At the HSE level, MgBe₃O₄ in Pmn2₁ shows a unit cell volume of 126.1 Å³ and a number of formula units Z of 2.

At the r²SCAN level, CaNbAl₁₁ in C2/m shows a volume of the unit cell of 461.0 Å³ and a number of atoms in the cell of 26.